Computed values

According to PBEsol+DMFT, ZnAuNi2 [C2/m, #12] has an electronic specific heat coefficient of 22.432 mJ/(mol K²).
According to PBEsol+DMFT, 2H-NbS2 has an electronic specific heat coefficient of 7.731 mJ/(mol K²). When it is measured, the Sommerfeld coefficient is 18 mJ/(mol K²) (2H, approximate value).
According to PBEsol+DMFT, Ru3FeSc2C2P2 [Cm, #8] (-0.8% biaxial strain in the (100) plane) has an electronic specific heat coefficient of 10.50 mJ/(mol K²).
According to PBEsol+DMFT, IrCoSb2O8 [P-1, #2] (-0.75% biaxial strain in the (010) plane) has an electronic specific heat coefficient of 15.95 mJ/(mol K²).
According to PBEsol+DMFT, Sc5FeZn4 [P4/mmm] has an electronic specific heat coefficient of 18.96 mJ/(mol K²).
At the PBEsol+DMFT level, Ru2BaSb2 [I4/mmm, #139] shows an electronic specific heat coefficient of 4.535 mJ/(mol K²).
At the PBEsol+DMFT level, a (111) slab of Ga6FeY2 [Fm-3m, #225] (9.9 Å film) shows an electronic specific heat coefficient of 49.392 mJ/(mol K²).
According to PBEsol+DMFT, TiPt2Al [P4/mmm] has an electronic specific heat coefficient of 8.864 mJ/(mol K²).
At the PBEsol+DMFT level, CuMgF6 [C2/m, #12] shows an electronic specific heat coefficient of 20.216 mJ/(mol K²).
According to PBEsol+DMFT, NbTaY2Si2 [P-4m2, #115] has an electronic specific heat coefficient of 23.802 mJ/(mol K²).
According to PBEsol+DMFT, Sc5Co4Ni [P4/mmm] (+2.4% uniaxial strain along [100], other dimensions held) has an electronic specific heat coefficient of 27.40 mJ/(mol K²).
According to PBEsol+DMFT, Os3Mo [Pmmn, #59] has an electronic specific heat coefficient of 7.512 mJ/(mol K²).
At the PBEsol+DMFT level, Au2Ti [I4/mmm, #139] (+1.2% biaxial strain in the (100) plane) shows an electronic specific heat coefficient of 8.658 mJ/(mol K²).
At the PBEsol+DMFT level, CuNd2O4 [I4/mmm, #139] (at 6 GPa) shows an electronic specific heat coefficient of 2.975 mJ/(mol K²).
According to PBEsol+DMFT, Mn7Pd [Fm-3m, #225] (-2% biaxial strain in the (001) plane) has an electronic specific heat coefficient of 73.856 mJ/(mol K²).
At the PBEsol+DMFT level, CuMgCa3Se5 [Imm2, #44] shows an electronic specific heat coefficient of 7.37 mJ/(mol K²).
According to PBEsol+DMFT, Pt3Co [Pm-3m, #221] has an electronic specific heat coefficient of 74.72 mJ/(mol K²).
At the PBEsol+DMFT level, Ni2PtRu3 [P3m1, #156] shows an electronic specific heat coefficient of 31.572 mJ/(mol K²).
According to PBEsol+DMFT, Fe4ZrMg [F-43m, #216] has an electronic specific heat coefficient of 102.42 mJ/(mol K²).
At the PBEsol+DMFT level, Ni2Co9Fe [P3m1, #156] shows an electronic specific heat coefficient of 160.3 mJ/(mol K²).
At the PBEsol+DMFT level, CrTa4 [I4/m, #87] shows an electronic specific heat coefficient of 14.730 mJ/(mol K²).
At the PBEsol+DMFT level, CuCl3 [C2/m, #12] (-2.4% uniaxial strain along [001]) shows an electronic specific heat coefficient of 13.808 mJ/(mol K²).
At the PBEsol+DMFT level, β-TiBr3 (at 1 GPa) shows an electronic specific heat coefficient of 14.496 mJ/(mol K²).
At the PBEsol+DMFT level, Ti4CO2N [P4/mmm, #123] shows an electronic specific heat coefficient of 12.816 mJ/(mol K²).
At the PBEsol+DMFT level, a (101) slab of ordered W1.5Mo0.5Cr [P4/mmm, #123] (11.6 Å film) shows an electronic specific heat coefficient of 10.164 mJ/(mol K²).
At the PBEsol+DMFT level, Ir3Cr [Pm-3m, #221] (+3% uniaxial strain along [111], other dimensions held) shows an electronic specific heat coefficient of 20.296 mJ/(mol K²).
According to PBEsol+DMFT, CoAl2Ru2 [R3m, #160] has an electronic specific heat coefficient of 16.725 mJ/(mol K²).
At the PBEsol+DMFT level, Mn3N [P6_322, #182] shows an electronic specific heat coefficient of 42.36 mJ/(mol K²).
At the PBEsol+DMFT level, Al2NiTa [P4/mmm, #123] shows an electronic specific heat coefficient of 4.664 mJ/(mol K²).
At the PBEsol+DMFT level, AuMo [Pmmn, #59] (on the lattice of TaAu) shows an electronic specific heat coefficient of 4.876 mJ/(mol K²).
At the PBEsol+DMFT level, Ni2CoSe4 [C2/m, #12] (-0.5% biaxial strain in the (010) plane) shows an electronic specific heat coefficient of 13.447 mJ/(mol K²).
According to PBEsol+DMFT, PdTa2Sb3 [P-4m2, #115] has an electronic specific heat coefficient of 9.108 mJ/(mol K²).